Crystal; Symmetry; Method; ε2^inter(3 eV); ε2^inter(5 eV)
Sr2AuZn4Ge3 (strontium gold zinc germanide); #115; r2SCAN; 17; 6.5
Y3Pd4P4 (yttrium palladium phosphide); #71; r2SCAN; 13; 7.9